Computed values

Calculations on FeNb₂S₆ (Cm) with r2SCAN+rVV10 (remark: doubtful) yield a hole mass (harmonic mean over directions) of 2.553 m_e.
With r2SCAN, we obtain for Rb₂AsF₅ (I4mm) (remark: doubtful) a hole mass (harmonic mean over directions) of 7.529 m_e.